First-principles data

Formula; Space group; Case; measured; Method; Remark; Result
Bi4PtTe3; R3m; -; -; r2SCAN+rVV10; -; "ρ_calc 9.44 g cm⁻³; signed distance to the hull of all other phases (positive above) 172 meV/atom; cohesive energy of the solid 3.08 eV per atom; D(EF) 0.103 per eV per atom"
wurtzite copper hydride; -; -; formation enthalpy = 5.1 kcal/mol, or 0.111 eV/atom (298 K); r²SCAN; -; formation energy per atom 0.12 eV per atom
(011)-oriented CdPt2Sr2 surface; Immm; -; -; r2SCAN+rVV10; -; E_surf 0.93 J m-2
Ir4Mg4La3; Immm; -; -; r²SCAN; -; maximum ρλ over the transport axes 31.3 ×10⁻¹⁶ Ω m²
Sr2Ga3Al4Si; P-4m2; -; -; r²SCAN; -; "intensity reflection coefficient at 450 nm 62 %; intensity reflection coefficient at 550 nm 59 %; intensity reflection coefficient at 633 nm 56 %; intensity reflection coefficient at 650 nm 55 %"
CuTl2RbCl5; I422; -; -; r2SCAN+U+rVV10; -; "energy above the convex hull 18 meV/atom; ρ_calc 4.93 g cm⁻³; heat of formation with spin-orbit effects included -1.227 eV per atom"
Ga10PtCa2; I4/mmm; -; -; r²SCAN; -; maximum ρλ over the transport axes 38.4 ×10⁻¹⁶ Ω m²
inverse Heusler GaCoFe2; -; -; GaCoFe2 (L2_1, Fm-3m): saturation moment per atom = 1.27 μB; vdW-DF-cx; -; magnetization M 1.26 μB/atom
bismuth oxyfluoride; Pnma; -; -; r²SCAN; -; "mean net atomic charge of Bi from Bader analysis 2.04 e; mean net atomic charge of O from Bader analysis -1.23 e; mean net atomic charge of F from Bader analysis -0.81 e"
a-O75W25; -; point defect N_{O}, avg. over sites, EF = 0 at the VBM, N2 and O2 molecule references; -; HSE06; "this method failed its lab check; a learned potential made the glass"; "defect formation energy (q = +1) 1.92 eV; defect formation energy (q = 0) 4.87 eV; defect formation energy (q = -1) 6.78 eV"
ZrMn2Te4; C2/m; -; -; r2SCAN+rVV10; -; "main component Vzz of the EFG tensor at Mn -1.60 ×10²¹ V/m²; Mn quadrupolar asymmetry parameter ηQ 0.54; Mn quadrupolar coupling constant CQ (absolute value) 12.8 MHz; highest NQR transition frequency for Mn 3.65 MHz; main component Vzz of the EFG tensor at Zr 3.29 ×10²¹ V/m²; Zr quadrupolar asymmetry parameter ηQ 0.40"
chalcopyrite copper gallium telluride; -; point defect N_{Te}; -; r2SCAN+rVV10 with HSE06 band edges; -; transition level ε(0/-) measured from the VBM 0.03 eV
Rb2H4TeO6; C2/c; -; -; r2SCAN+rVV10; -; "electron mass 8° off the ab-plane normal 0.50 m_e; electron effective mass in a direction tilted 8 degrees from the a axis 0.58 m_e; electron mass parallel to the b-axis 0.61 m_e"
VMgO3; Cmcm; -; -; r2SCAN+U; -; "% change in a per 1% change in cell volume 0.35; axial strain εb (%) at a volume strain of 1% 0.33; relative change in cell parameter c (%) for a relative volume change of 1% 0.32"
Rh2Ba2Si; C2/c; -; -; r²SCAN; -; bulk modulus 45 GPa
AsP3; R3m; -; -; r2SCAN+rVV10; -; "m* of holes parallel to the (001) plane 3.2 m_e; effective mass of holes in the c direction 0.19 m_e"
Bi4Zn2Ca3; C2/m; -; -; r2SCAN+rVV10; -; "real part of the relative permittivity at 633 nm 20; imaginary part of the relative permittivity at 633 nm 13"
colquiriite-type NiCaLiF6; -; -; -; r2SCAN+U; -; largest local spin moment inside an integration sphere 2.24 μB
Ac2CN2S2; C2/m; -; -; r²SCAN; -; splitting of the top two valence bands 0.28 eV
Ba2SeS5; C2; -; -; GGA-PBEsol; -; electron effective mass 0.68 m_e
Cu4In; I4/m; -; -; r²SCAN; -; mean interband ε″ (800–2500 nm) 3.6
Te2SO7; Pmn21; point defect Va_{Te}; -; HSE06; "further charges may be stable; The perfect crystal gains by a distortion that a defect or a carrier set off in another calculation, so it is probably unstable at 0 K, and these numbers are for the undistorted form"; "transition level ε(0/4-) measured from the VBM 1.55 eV; transition level ε(0/4-) measured down from the CBM 2.90 eV"
ZnAgSr6; I4/mmm; -; -; r²SCAN; -; bulk modulus 18 GPa
β-Ga2O3; C2/m; C on O's site next to a vacancy of O; -; r²SCAN; "C_O–v_O(+6) may not be converged; the host may rearrange around C_O–v_O(+4); the host may rearrange around C_O–v_O(+6)"; transition level ε(6+/4+) measured from the VBM 0.53 eV